First-principles data

When trigonal KGaSnSi₄P₂ [No. 156] is calculated with r2SCAN+rVV10, the total spin moment is 0.00 μB/formula unit.
We ran r2SCAN on monoclinic Fe₅O₈ (iron oxide) [No. 12] and found that its total spin moment is 2.00 μB/formula unit.
When tetragonal Ba₂Fe₂OSe₂F₂ [No. 139] is calculated with r2SCAN (remark: other calculations of this phase find no net moment), the total spin moment is 8.00 μB/formula unit.
When monoclinic MgCd₂Ni₂O₅ (magnesium cadmium nickel oxide) [No. 8] is calculated with HISS (remark: another spin order may be lower), the total spin moment is 2.0 μB/formula unit.
When NaBiO3 [Pn-3] is calculated with r2SCAN, the total spin moment is 0.00 μB/formula unit.
We ran MS2 on VMnAs [P4/nmm] (remark: other calculations of this phase find no net moment) and found that its total spin moment is 2.98 μB/formula unit.
We ran r2SCAN on Fe4Ni3 [I4/mmm] and found that its total spin moment is 13.25 μB/formula unit.
We ran r2SCAN on TaCr2AlC2 [P63/mmc] (remark: other calculations of this phase find no net moment) and found that its total spin moment is 3.88 μB/formula unit.